Simulation summary

LDA predicts that W3Au5 (Im-3m) has a conventional cell volume of 260.5 Å³ and a number of atoms in the cell of 16.
r2SCAN gives BaCaO2 (Pnma) a unit cell volume (16 atoms) of 281.8 Å³.
HSE06 gives SbAsO4 (P21/m) a unit cell volume (Z = 2) of 195.5 Å³.
MACE-MPA-0 (machine-learned potential) predicts that ferroelectric LiNbO3 (R3c) has a unit cell volume (hexagonal axes) of 335.5 Å³ and a number of atoms in the cell of 30.
PBEsol gives Na2CdSiO4 (I-4) a unit cell volume (Z = 2) of 219.2 Å³ and a volume per atom of 13.70 Å³.
HSE06 predicts that Sc6CN2 (C2/m) has a conventional cell volume of 294.4 Å³ and a number of formula units Z of 2.
HSE06 predicts that WO3 (Pbcm) has a unit-cell volume (32 atoms) of 443.8 Å³.
HSE06 predicts that ScGa2Al2N5 (R3m) has a unit cell volume (hexagonal axes) of 346.8 Å³ and a number of atoms in the cell of 30.
PET-MAD-S 1.6 (machine-learned potential) gives Nb (Im-3m) a cell volume V of 36.45 Å³, a number of atoms in the cell of 2 and a volume per atom of 18.22 Å³.
PBEsol gives Y3TaN4 (Cmmm) a unit cell volume (16 atoms) of 207.0 Å³.
r2SCAN gives BaGa2Sn (Pnma) a cell volume (16 atoms) of 436.8 Å³.
PET-OMat-S (machine-learned potential) gives ZnGe2 (Fm-3m) a unit cell volume of 237.7 Å³, a number of atoms in the cell of 12 and a volume per atom of 19.80 Å³.